DFT-PBEsol predicts that YTlSe2 [R-3m, No. 166] has a volume of 27.8 Å³ per atom. HSE06 with spin-orbit coupling predicts that AgInAl2Te5 [P1, No. 1] has a Rashba coefficient of the conduction edge in HSE06 of 0.22 eV Å, a share of the conduction edge's spins on one axis in HSE06 of 81 %, an overall share of the conduction edge's spins on one axis in HSE06 of 81 %, a valley splitting of the valence edge in HSE06 of 0.000 meV and an excess of the least direct gap over the band gap with spin-orbit coupling in HSE06 of 0.01 eV.